[r²SCAN+rVV10] RaMnBi2 (space group I4/mmm): E above hull = 0.0 meV per atom, cohesion energy = 3.15 eV/atom, density of states at the Fermi level = 0.16 per eV per atom, band value of the electronic specific heat coefficient = 1.52 mJ/(mol K²), crystal density = 8.50 g/cm^3, formation energy with SOC = -0.587 eV/atom